Calculated properties

formula & symmetry & theory & result \\
\hline
ZnHgCd2S4 & Pm, #6 & r²SCAN & unit-cell volume (8 atoms) 192.2 Å³ \\
AgAsF7 & Imma, #74 & r²SCAN & unit-cell volume 552.2 Å³; number of formula units Z 4 \\
Ca9Sr2Ba & P4/mmm, #123 & r²SCAN & unit-cell volume (12 atoms) 565.4 Å³ \\
AcSbS & P4/nmm, #129 & r²SCAN & unit-cell volume (6 atoms) 173.0 Å³; volume per atom 28.84 Å³ \\
ZnIrNb & F-43m, #216 & r²SCAN & unit-cell volume (Z = 4) 217.1 Å³ \\
Zn2MgSrHF7 & Amm2, #38 & GGA-PBEsol & unit-cell volume 306.4 Å³; number of formula units Z 2; volume per atom 12.77 Å³ \\
GaIr2Ni5 & Fmmm, #69 & r²SCAN & unit-cell volume 383.7 Å³; number of atoms in the cell 32 \\
LaZr3N4 & Cmmm & MACE-MPA-0 (machine-learned potential) & unit-cell volume (Z = 2) 215.9 Å³; volume per atom 13.49 Å³ \\